r²SCAN+U predicts that CoGdTeO6 [P-31c, no. 163] has a volume of the conventional unit cell (18 atoms) of 218.2 Å³.

SCAN gives AlSc2N3 [I4/mmm, no. 139] a volume of the conventional unit cell of 126.1 Å³, a number of formula units Z of 2 and a volume per atom of 10.50 Å³.

PET-MAD-S 1.6 (machine-learned potential) predicts that NbTiN2 [Pmm2, no. 25] has a volume of the conventional unit cell of 41.00 Å³ and a number of formula units Z of 1.

DFT-HSE06 predicts that Ti2ZrNi4Sb4 [I-42m] has a volume of the conventional unit cell of 411.1 Å³ and a number of atoms in the cell of 22.

DFT-PBE gives AlNb [P-3m1, no. 164] a volume of the conventional unit cell (Z = 2) of 69.89 Å³.

DFT-PBEsol gives CdNb8 [I4/mmm, no. 139] a volume of the conventional unit cell (Z = 2) of 320.0 Å³.

PET-OMat-S (machine-learned potential) predicts that Ga5PSb4 [R3m, no. 160] has a volume of the conventional unit cell (hexagonal axes) of 844.2 Å³ and a number of atoms in the cell of 30.

DFT (LDA) gives BiLuO2I2 [P4mm, no. 99] a volume of the conventional unit cell of 134.5 Å³ and a number of formula units Z of 1.

MACE-MPA-0 (machine-learned potential) gives Sn2Zn2GeO8 [C2/m, no. 12] a volume of the conventional unit cell of 353.7 Å³ and a number of atoms in the cell of 26.

DFT-PBEsol gives Ni6Fe5Cr [C2/m, no. 12] (remark: doubtful) a volume of the conventional unit cell of 257.9 Å³ and a number of atoms in the cell of 24.

PET-OMat-S (machine-learned potential) predicts that rock-salt SnTe [Fm-3m] has a volume of the conventional unit cell (8 atoms) of 262.7 Å³.

PET-OMat-S (machine-learned potential) gives FeNb4S8 [F-43m, no. 216] a volume of the conventional unit cell (52 atoms) of 1018 Å³ and a volume per atom of 19.58 Å³.